double perovskite Sr2CaTeO6 / r2SCAN / centroid of the Sr-projected phonon DOS: 129 cm⁻¹ / centroid of the Ca-projected phonon DOS: 262 cm⁻¹ / centroid of the Te-projected phonon DOS: 265 cm⁻¹ / centroid of the O-projected phonon DOS: 415 cm⁻¹
triclinic PbC4NH5S2 in P-1 / r²SCAN+rVV10 / centroid of the N-projected phonon DOS: 591 cm⁻¹ / centroid of the H-projected phonon DOS: 1702 cm⁻¹ / centroid of the Pb-projected phonon DOS: 67 cm⁻¹ / centroid of the C-projected phonon DOS: 820 cm⁻¹ / centroid of the S-projected phonon DOS: 265 cm⁻¹
tetragonal B2 C1 S1 in I-42d / r2SCAN / centroid of the B-projected phonon DOS: 688 cm⁻¹ / centroid of the C-projected phonon DOS: 765 cm⁻¹ / centroid of the S-projected phonon DOS: 415 cm⁻¹
BaLaON in Pca21 / r2SCAN / centroid of the Ba-projected phonon DOS: 98 cm⁻¹ / centroid of the La-projected phonon DOS: 129 cm⁻¹ / centroid of the O-projected phonon DOS: 262 cm⁻¹ / centroid of the N-projected phonon DOS: 344 cm⁻¹
rhombohedral BOYS in R-3 / r2SCAN / centroid of the Sr-projected phonon DOS: 131 cm⁻¹ / centroid of the Y-projected phonon DOS: 193 cm⁻¹ / centroid of the B-projected phonon DOS: 900 cm⁻¹ / centroid of the O-projected phonon DOS: 456 cm⁻¹
orthorhombic Bi1 Cu1 Se2 in Pnma / r²SCAN+rVV10 / centroid of the Bi-projected phonon DOS: 74 cm⁻¹ / centroid of the Cu-projected phonon DOS: 118 cm⁻¹ / centroid of the Se-projected phonon DOS: 142 cm⁻¹
rhombohedral zinc triflate in R-3 / r²SCAN+rVV10 / centroid of the Zn-projected phonon DOS: 169 cm⁻¹ / centroid of the C-projected phonon DOS: 968 cm⁻¹ / centroid of the S-projected phonon DOS: 679 cm⁻¹ / centroid of the O-projected phonon DOS: 515 cm⁻¹ / centroid of the F-projected phonon DOS: 378 cm⁻¹
K3Ca2UTe6 in C2/m / r²SCAN+rVV10 / centroid of the K-projected phonon DOS: 112 cm⁻¹ / centroid of the Ca-projected phonon DOS: 159 cm⁻¹ / centroid of the U-projected phonon DOS: 100 cm⁻¹ / centroid of the Te-projected phonon DOS: 89 cm⁻¹
CsAs3O8 in C2/c / r2SCAN / centroid of the Cs-projected phonon DOS: 52 cm⁻¹ / centroid of the As-projected phonon DOS: 318 cm⁻¹ / centroid of the O-projected phonon DOS: 498 cm⁻¹
orthorhombic Ba1 Mg1 S3 Zn1 in Cmcm / r2SCAN / centroid of the Ba-projected phonon DOS: 82 cm⁻¹ / centroid of the Mg-projected phonon DOS: 204 cm⁻¹ / centroid of the Zn-projected phonon DOS: 155 cm⁻¹ / centroid of the S-projected phonon DOS: 220 cm⁻¹
trigonal As1 Ba1 O6 Pt1 in P312 / r2SCAN / phonon band center: 364 cm⁻¹ / Θ_D from the first moment of the phonon DOS: 698 K / largest gap in the phonon spectrum: 54 cm⁻¹ / ZPE: 67.7 meV per atom / specific heat at constant volume at 298 K: 0.335 J/g·K
tetragonal ordered Ba0.25Sr2.75AlO4F in P422 / r2SCAN / centroid of the Ba-projected phonon DOS: 107 cm⁻¹ / centroid of the Sr-projected phonon DOS: 143 cm⁻¹ / centroid of the Al-projected phonon DOS: 486 cm⁻¹ / centroid of the O-projected phonon DOS: 380 cm⁻¹ / centroid of the F-projected phonon DOS: 253 cm⁻¹
monoclinic Sn2 Te5 in C2/m / r²SCAN+rVV10 / centroid of the Sn-projected phonon DOS: 96 cm⁻¹ / centroid of the Te-projected phonon DOS: 87 cm⁻¹
rhombohedral Ba1 Mn1 O24 Sr7 Ti7 in R3m / r²SCAN+U / centroid of the Ba-projected phonon DOS: 131 cm⁻¹ / centroid of the Sr-projected phonon DOS: 125 cm⁻¹ / centroid of the Mn-projected phonon DOS: 322 cm⁻¹ / centroid of the Ti-projected phonon DOS: 303 cm⁻¹ / centroid of the O-projected phonon DOS: 390 cm⁻¹
cubic Ag1 Cr4 In1 Se8 in F-43m / r2SCAN / centroid of the Ag-projected phonon DOS: 91 cm⁻¹ / centroid of the In-projected phonon DOS: 125 cm⁻¹ / centroid of the Cr-projected phonon DOS: 221 cm⁻¹ / centroid of the Se-projected phonon DOS: 158 cm⁻¹
triclinic N3 Sr2 W1 in P-1 / r2SCAN / centroid of the Sr-projected phonon DOS: 129 cm⁻¹ / centroid of the W-projected phonon DOS: 185 cm⁻¹ / centroid of the N-projected phonon DOS: 458 cm⁻¹